Calculated properties

According to MACE-MPA-0 (machine-learned potential), Ge4CuSSe4 in R3m has an elastic constant C44 of 3.19 GPa, a Poisson's ratio (Hill average) of 0.344, a longitudinal speed of sound in a polycrystal of 2.752 km/s, a transverse speed of sound in a polycrystal of 1.342 km/s and an elastic Debye temperature of 157.2 K.
At the r2SCAN level, Au4MnTi in P4/mmm shows an absorption of a small sphere in water (400 to 700 nm) of 14 μm²/μm³ and an absorption of a small sphere in water (700 to 1350 nm) of 5.8 μm²/μm³.
According to r2SCAN, ScNiRh4Ga2 in P4/mmm has a plasma frequency of 1.23 eV, a rms Fermi velocity of 1.98 ×10⁵ m/s, a resistivity times mean free path of 73.7 ×10⁻¹⁶ Ω m², a lowest plasma frequency of 1.14 eV, a highest plasma frequency of 1.39 eV and a resistivity times mean free path along best axis of 58.8 ×10⁻¹⁶ Ω m².
According to r2SCAN, Ga3O7As in R3m (T = 300 K) has a lattice thermal conductivity within one 100 nm grain (a) of 3.6 W/(m K), a lattice thermal conductivity within one 100 nm grain (b) of 3.6 W/(m K) and a lattice thermal conductivity within one 100 nm grain (c) of 3.5 W/(m K).